Calculated properties

Formula & Symmetry & System & Theory & Result \\
\hline
BaAgTeF & P4/nmm & Ag antisite on the Ba site (Ag_{Ba}) & HSE06 & transition level above valence band (0/-1) 0.07 eV; transition level below conduction band (0/-1) 2.45 eV \\
Ba₄Ti₃O₁₀ & Fmm2 & O self-interstitial (Oᵢ) & r²SCAN with HSE06 band edges & transition level above valence band (+2/0) 0.30 eV; transition level below conduction band (+2/0) 3.54 eV; transition level above valence band (0/-2) 2.23 eV; transition level below conduction band (0/-2) 1.61 eV \\